| crystal | symmetry | method | other spins edge below the valence band top [eV] | other spins edge above the conduction band bottom [eV] |
|---|---|---|---|---|
| Mg4NiO4(OH)2 | P-3m1 | r2SCAN+U+rVV10 | 0.54 | 0.14 |
| tetragonal BiEuRb | P4/nmm, No. 129 | r2SCAN+rVV10 | 0.93 | 0.08 |
| monoclinic AgBaCuF6 | C2, No. 5 | r2SCAN+U | 0.21 | 3.79 |
| UHSBr | R3m | r2SCAN+rVV10 | 1.47 | 1.27 |
| monoclinic MoO7P2 | P2_1/c, No. 14 | r2SCAN+U | 1.46 | 1.16 |
| GaCrTaO6 | P42nm | r2SCAN+U | 0.25 | 1.76 |
| cubic NpRb2Se6U | Fm-3m, No. 225 | r2SCAN+rVV10 | 0.15 | 0.20 |
| rhombohedral AmF6Fr | R-3, No. 148 | r²SCAN | 1.17 | 1.59 |
| monoclinic CaO12P3TiV | Cc, No. 9 | r2SCAN+U | 1.69 | 0.04 |
| triclinic C6H20CuNiO16 | P-1, No. 2 | r2SCAN+U+rVV10 | 0.33 | 2.53 |
| monoclinic Br8EuGa2 | C2/m, No. 12 | r2SCAN+rVV10 | 3.03 | 0.10 |
| MnBO3 | P-1 | r2SCAN+U | 1.59 | 1.69 |